crystal & space group & functional & remark & ΔH_f [eV atom⁻¹] & lab value \\
\hline
Pu2Br2F3 & C2/m & DFT-r2SCAN & - & -3.19 & - \\
ZnS & P4_2/mnm & AM05 & - & -0.68 & ZnS (sphalerite, F-43m): formation enthalpy = -1.068 eV/atom (298 K) \\
alpha-ZrSi & Pnma & DFT-PBEsol & - & -1.03 & formation enthalpy = -35.3 kcal/mol (B27, 298 K) \\
MoAs & I4_1md & DFT-r2SCAN & - & -0.24 & - \\
Hf2ZrLiN & P4/mmm & DFT-HSE06 & - & -0.55 & - \\
La2NiSi2 & C2/m & DFT-r2SCAN & - & -0.76 & - \\
NaLaMgPoO6 & P2_1/m & DFT-r2SCAN & - & -2.16 & - \\
NbW3 & Immm & DFT-HSE06 & doubtful: it includes the strain energy of another functional's geometry & -0.06 & - \\
BaZnF4 & Cmcm & r2SCAN+D3(BJ) & doubtful: it includes the strain energy of another functional's geometry & -3.41 & - \\
Sn3O2Br2 & C2/m & r2SCAN+rVV10 & - & -1.14 & - \\
GaIn3Sb3As & Pmm2 & DFT (LDA) & - & -0.10 & - \\
Co2Pt5Ni3 & C2/m & DFT-r2SCAN & doubtful: it includes the strain energy of another functional's geometry & -0.14 & - \\
ordered Ga0.75Al0.25N & Pmn2_1 & DFT-HSE06 & - & -0.80 & - \\
FrSnAs & P6_3mc & r2SCAN+rVV10 & - & -0.46 & - \\
Ti2ZrZn & P4mm & DFT-HSE06 & doubtful: it includes the strain energy of another functional's geometry & -0.09 & - \\
β′-MoO3 & P2_1/c & r2SCAN+U & - & -1.90 & MoO3 (orthorhombic, Pnma): formation enthalpy = -745 kJ/mol (298 K) \\
Au2TaSe & R-3m & DFT-HSE06 & - & 0.34 & - \\
FeRh2Ga & P4/mmm & DFT-PBEsol & - & -0.37 & - \\
Y2Ir3Si & R-3m & DFT-r2SCAN & - & -1.01 & - \\
Hf6WSi & Pm-3 & BEEF-vdW & - & 0.00 & - \\
Bi3AsSe2 & C2/c & r2SCAN+rVV10 & - & -0.14 & - \\
ordered CdSe0.25S0.75 & Pmn2_1 & r2SCAN+rVV10 & - & -0.77 & - \\
Sr2Pt4BiSb3 & P-4m2 & DFT-r2SCAN & - & -0.80 & - \\
NiRuIr4 & Pmmm & DFT-r2SCAN & - & 0.01 & - \\